* tetragonal Li₂Sr₃ (#136): r2SCAN volume-normalized absorption cross section of a small nanosphere in water (400–700 nm) 107 μm²/μm³, volume-normalized absorption cross section of a small nanosphere in water (700–1350 nm) 4.2 μm²/μm³